Computed values

| Compound | Symmetry | Functional | Largest atomic spin magnetic moment [μB] |
|---|---|---|---|
| Ca3InFeO6 | R-3c | r2SCAN | 4.070 |
| monoclinic Sr5Mn4CO13 | Pm | PBE+U | 3.870 |